Simulation summary

formula, symmetry, system, functional, remark, result, observed
La7Ir3, P63mc, -, r2SCAN, -, ε2^inter(0.5 eV) 102; ε2^inter(0.75 eV) 59; ε2^inter(1 eV) 43; ε2^inter(1.25 eV) 33; ε2^inter(1.5 eV) 25; ε2^inter(2 eV) 15, -
Mg4Rh7Sb6, Im-3m, -, r2SCAN, -, intensity reflection coefficient at 450 nm 51 %; intensity reflection coefficient at 550 nm 55 %; intensity reflection coefficient at 633 nm 55 %; intensity reflection coefficient at 650 nm 55 %, -
KBa2Ti2H3O4, I4/mmm, -, r2SCAN, -, maximum on-site magnetic moment 0.61 μB; μ0M 0.00 T; absolute DOS spin polarization at EF 0.00 %; energy gain of the FM state over the most stable alternative spin configuration -9 meV per magnetic atom, -
KGaUBr6, P-31c, -, r2SCAN+U, -, "K 3p orbital occupancy per atom 6.0; potassium 3p band centre (filled states only, valence band top at zero) -12.99 eV; Ga 4s orbital occupancy per atom 2.0; gallium 4s band centre (filled states only, valence band top at zero) -2.75 eV; Ga 4p orbital occupancy per atom 0.9; U 6d orbital occupancy per atom 2.2", -
Rb2YScTe4, P2/m, -, r2SCAN shifted to the HSE06 gap + SOC, -, index of refraction at 589 nm for light polarized perpendicular to the ab-plane 2.69; refractive index n along [010] at λ = 589 nm 3.18; refractive index n along [100] at λ = 589 nm 3.25, -
CeOBr2, P21/m, -, r2SCAN+rVV10 shifted to the HSE06 gap, -, n∞ 2.40; ε_inf 5.75; real refractive index (589 nm) 3.01; birefringence in the long-wavelength limit 0.198; 589 nm birefringence 0.342; direct absorption onset at α = 1 μm⁻¹ 2.24 eV, -
MgSn4Te5, R-3m, -, r2SCAN+rVV10, -, vibrational Helmholtz energy A_vib at 50 K 15 meV atom⁻¹; vibrational Helmholtz energy A_vib at 100 K 6 meV atom⁻¹; vibrational Helmholtz energy A_vib at 200 K -26 meV atom⁻¹; vibrational Helmholtz energy A_vib at 298 K -71 meV atom⁻¹; vibrational Helmholtz energy A_vib at 600 K -252 meV atom⁻¹; vibrational Helmholtz energy A_vib at 1000 K -553 meV atom⁻¹, -
Mo3P2, Pnma, -, r2SCAN, -, nearest-neighbour Mo–P distance 2.37 Å, -
silicon nitride (Si3N4), Pnma, (100) surface, r2SCAN, -, surface energy σ 1.78 J/m², "Si3N4 (phase not stated): mean surface energy 1.8 J/m² (powder, clean, not oxidised)"
a-In0.56Sn0.2Mg0.19Si0.05O1.53, -, -, r2SCAN+rVV10, a learned potential made the glass; this method failed its lab check; its conductivities tend to be low, κAF(300 K) 0.771 W m⁻¹ K⁻¹; thermal diffusivity a (T = 300 K) 0.310 mm²/s, -
HgSe, P63/m, -, r2SCAN+rVV10, -, density of states at the Fermi level 0.008 per eV per atom, -
Hf2Al, I4/mcm, "V_{Al}^{0}, under aluminum-rich conditions", r2SCAN, -, formation enthalpy 2.41 eV, -
actinium chloride (AcCl3), P63/m, -, r2SCAN+rVV10, -, mean phonon frequency ⟨ω⟩ for Ac atoms 86 cm-1; mean phonon frequency ⟨ω⟩ for Cl atoms 169 cm-1, -
Hf4BN3, Pm-3m, -, r2SCAN, -, DOS at EF with SOC 0.26 per eV per atom; cohesive energy including spin-orbit coupling 7.24 eV per atom, -
Ca3Tl3SeS2Cl3, Cm, -, AK13, -, theoretical minimum direct band gap 4.090 eV, -
orthorhombic potassium cyanide, Pmmn, -, rVV10, "in the model cell's axes, which needn't be the real crystal's", elastic constant C11 30.9 GPa; elastic constant C12 3.5 GPa; elastic constant C13 24.8 GPa; elastic constant C33 46.1 GPa; elastic constant C44 2.4 GPa; elastic constant C66 3.8 GPa, -
zirconium monoboride (ZrB), R-3m, (0001) surface, r2SCAN, -, surface energy σ 1.76 J/m², -
Ba2GaO3, Pc, -, r2SCAN, -, volumetric mass density 5.39 g/cm³; atomisation energy per atom 5.06 eV per atom, -
Mo2SSe2Te, Pm, -, rVV10, without LO-TO splitting, ω_max(Γ) 375 cm-1, -
Ba2TeBr2, P-3m1, -, r2SCAN+rVV10, -, average net Bader charge per Ba atom 1.50 e; average net Bader charge per Te atom -1.41 e; average net Bader charge per Br atom -0.80 e, -
NbW2C2N, Amm2, -, HISS, -, lowest zone-centre optic mode frequency (negative when imaginary) 208.8 cm-1, -
CdIn2SnAs4, I-42m, at a temperature of 600 K, r2SCAN+rVV10, -, intragranular κ_lat along the a axis (grain size 100 nm) 2.5 W m⁻¹ K⁻¹; lattice thermal conductivity along the b axis within a single 100 nm grain 2.5 W m⁻¹ K⁻¹; κL ∥ c (within one 100 nm grain) 2.4 W m⁻¹ K⁻¹, -
delta′-niobium nitride, -, "ε = +1.6% along [0001], all other strain components zero", PBEsol, -, lowest zone-centre optic mode frequency (negative when imaginary) 175.3 cm-1; ρph(300 K) in the ab plane 18.26 μΩ-cm; ρph(300 K) along c 14.54 μΩ-cm; λ 0.183; electron mean free path at 300 K 14.82 nm, "unstrained NbN (cubic, Fm-3m): resistivity 58 μΩ cm; unstrained NbN (phase not stated): resistivity 58 μΩ cm, electron–phonon coupling constant 0.95 (femtosecond pump-probe reflectivity)"
Tl3NbSe4, I-43m, "(111) surface, top layer 3 Se, then Tl3Nb and 3 Se, from the bulk band edges", r2SCAN+rVV10, -, conduction band minimum below the vacuum level 3.90 eV, -
TlFe2PdBr8, Cm, -, r2SCAN+U+rVV10, -, electron DOS effective mass 2.6 m_e; CB effective density of states at 300 K 1.1e+20 cm^-3; CB1–CB2 separation within the CBM spin channel 0.28 eV; separation between Ec↑ and Ec↓ 0.18 eV; hole mass 2.7 m_e; hole DOS effective mass 2.4 m_e, -
BiSb5, Cc, -, r2SCAN+rVV10, -, density of states at the Fermi level 0.029 per eV per atom, -
Pd5Al2, Pnma, -, r2SCAN, -, enthalpy of formation -0.73 eV per atom, -
La2Pt3Sb, Fmmm, -, r2SCAN, -, DOS at EF with SOC 0.24 per eV per atom, -
CsRbAgSb, Ama2, +3% isotropic strain within the (001) plane, PET-OMAD-S (machine-learned potential), -, volume per atom 40.3 A^3/atom, -
La6FeSn2, Fm-3m, -, r2SCAN, -, theoretical energy gap 0.00 eV, -
GaAl3Sb4, P-43m, interstitial Al, HSE06, further charges may be stable, E(+/0) - E_VBM 1.11 eV; E_CBM - E(+/0) 0.01 eV, -
reidite-type hafnium silicate, -, -, HSE06, -, theoretical energy gap 6.73 eV, HfSiO4 (amorphous): band gap 6.0 eV